Computed values

monoclinic Na<sub>2</sub>MnCrTe<sub>4</sub> [P2/m] | HSE06 | calculated gap of one spin: 2.05 eV
monoclinic Ag<sub>3</sub>HfBr<sub>2</sub>F<sub>6</sub> [C2/m] | HSE06 | calculated gap of one spin: 3.79 eV